DFT results

At the r2SCAN meta-GGA level, Si₂ON₂(010) surface (Cmc2₁) (terminated by 2 N, with 2 Si beneath, from the bulk band edges) shows a valence band maximum below the vacuum level of 7.18 eV.